Calculated properties

| crystal | symmetry | method | result |
|---|---|---|---|
| Ag2InAsSe4 | P1 | r²SCAN+rVV10 | elastic stiffness constant C24 -3.2 GPa; elastic stiffness constant C25 3.0 GPa; elastic stiffness constant C26 2.4 GPa; elastic stiffness constant C34 -0.9 GPa; elastic stiffness constant C35 2.1 GPa; elastic stiffness constant C36 2.7 GPa |
| HoPd2Ge | Pnma | r2SCAN meta-GGA | elastic stiffness constant C44 41.3 GPa; elastic stiffness constant C55 54.7 GPa; elastic stiffness constant C66 54.6 GPa |
| Ba2AuSe | Cmcm | r²SCAN+rVV10 | elastic stiffness constant C11 58.0 GPa; elastic stiffness constant C12 20.0 GPa; elastic stiffness constant C13 31.7 GPa; elastic stiffness constant C22 46.9 GPa; elastic stiffness constant C23 26.2 GPa; elastic stiffness constant C33 57.3 GPa |
| EuPtSn | Pnma | r2SCAN meta-GGA | elastic stiffness constant C44 41.2 GPa; elastic stiffness constant C55 24.3 GPa; elastic stiffness constant C66 30.6 GPa |
| Sr2ZrSnO6 | P21/c | r2SCAN meta-GGA | elastic stiffness constant C44 93.6 GPa; elastic stiffness constant C55 87.8 GPa; elastic stiffness constant C66 90.1 GPa; elastic stiffness constant C15 -0.6 GPa; elastic stiffness constant C25 0.2 GPa; elastic stiffness constant C35 0.4 GPa |
| SnGe2TeSe2 | Cmc21 | r²SCAN+rVV10 | elastic stiffness constant C44 8.5 GPa; elastic stiffness constant C55 4.1 GPa; elastic stiffness constant C66 -0.1 GPa |
| brownmillerite La2Co2O5 | - | r²SCAN+U | elastic stiffness constant C44 42.9 GPa; elastic stiffness constant C55 56.2 GPa; elastic stiffness constant C66 40.1 GPa |
| MnCu2Au2 | C2/m | r2SCAN meta-GGA | elastic stiffness constant C44 65.6 GPa; elastic stiffness constant C55 39.2 GPa; elastic stiffness constant C66 66.0 GPa; elastic stiffness constant C15 15.9 GPa; elastic stiffness constant C25 5.4 GPa; elastic stiffness constant C35 -14.4 GPa |
| Cu5Zn3 | Cmmm | r2SCAN meta-GGA | elastic stiffness constant C44 68.2 GPa; elastic stiffness constant C55 90.7 GPa; elastic stiffness constant C66 89.0 GPa |
| ZrNiP | P-6m2 | r2SCAN meta-GGA | elastic stiffness constant C11 359 GPa; elastic stiffness constant C12 153 GPa; elastic stiffness constant C13 107 GPa; elastic stiffness constant C33 248 GPa; elastic stiffness constant C44 108 GPa |
| C11H10N2O | Cc | r²SCAN+rVV10 | elastic stiffness constant C44 4.0 GPa; elastic stiffness constant C55 3.1 GPa; elastic stiffness constant C66 11.6 GPa; elastic stiffness constant C15 -3.2 GPa; elastic stiffness constant C25 -1.0 GPa; elastic stiffness constant C35 0.0 GPa |
| C5H8AgBrN2 | C2/c | r²SCAN+rVV10 | elastic stiffness constant C11 19.1 GPa; elastic stiffness constant C12 12.1 GPa; elastic stiffness constant C13 8.5 GPa; elastic stiffness constant C22 15.9 GPa; elastic stiffness constant C23 11.2 GPa; elastic stiffness constant C33 19.1 GPa |
| ZrTiNb4 | P2/m | r2SCAN meta-GGA | elastic stiffness constant C46 8.6 GPa |
| Pd2Te2Se | P21/m | r2SCAN meta-GGA | elastic stiffness constant C11 80.4 GPa; elastic stiffness constant C12 45.4 GPa; elastic stiffness constant C13 50.2 GPa; elastic stiffness constant C22 111 GPa; elastic stiffness constant C23 65.3 GPa; elastic stiffness constant C33 110 GPa |
| C15H22O3 | P1 | r²SCAN+rVV10 | elastic stiffness constant C45 -0.2 GPa; elastic stiffness constant C46 -0.8 GPa; elastic stiffness constant C56 0.8 GPa |
| C30H20Cu4N2O16 | P-1 | r²SCAN+rVV10 | elastic stiffness constant C44 41.5 GPa; elastic stiffness constant C55 5.0 GPa; elastic stiffness constant C66 5.8 GPa; elastic stiffness constant C14 1.4 GPa; elastic stiffness constant C15 -0.3 GPa; elastic stiffness constant C16 0.2 GPa |
| LaPdCuGe2 | I-4m2 | r2SCAN meta-GGA | elastic stiffness constant C11 181 GPa; elastic stiffness constant C12 57.0 GPa; elastic stiffness constant C13 83.7 GPa; elastic stiffness constant C33 163 GPa; elastic stiffness constant C44 54.3 GPa; elastic stiffness constant C66 42.1 GPa |
| BaSrRhGe | R3m | r²SCAN+rVV10 | elastic stiffness constant C11 57.9 GPa; elastic stiffness constant C12 34.3 GPa; elastic stiffness constant C13 6.3 GPa; elastic stiffness constant C33 34.4 GPa; elastic stiffness constant C44 2.3 GPa; elastic stiffness constant C14 1.3 GPa |
| Zr2TiPd4As4 | Pm | r2SCAN meta-GGA | elastic stiffness constant C46 0.7 GPa |
| DyMn6Ge6 | P6/mmm | r2SCAN meta-GGA | elastic stiffness constant C11 266 GPa; elastic stiffness constant C12 64.9 GPa; elastic stiffness constant C13 56.8 GPa; elastic stiffness constant C33 319 GPa; elastic stiffness constant C44 83.7 GPa |
| V11Al | Immm | r2SCAN meta-GGA | elastic stiffness constant C44 41.0 GPa; elastic stiffness constant C55 56.1 GPa; elastic stiffness constant C66 43.2 GPa |
| Ba2IrPdIn4 | Amm2 | r2SCAN meta-GGA | elastic stiffness constant C44 23.3 GPa; elastic stiffness constant C55 25.2 GPa; elastic stiffness constant C66 45.8 GPa |
| In2Te3 | C2/m | r²SCAN+rVV10 | elastic stiffness constant C11 67.6 GPa; elastic stiffness constant C12 15.1 GPa; elastic stiffness constant C13 18.2 GPa; elastic stiffness constant C22 49.2 GPa; elastic stiffness constant C23 14.1 GPa; elastic stiffness constant C33 56.9 GPa |
| Ti4AlC3 | P63/mmc | r2SCAN meta-GGA | elastic stiffness constant C11 410 GPa; elastic stiffness constant C12 87.2 GPa; elastic stiffness constant C13 79.2 GPa; elastic stiffness constant C33 343 GPa; elastic stiffness constant C44 141 GPa |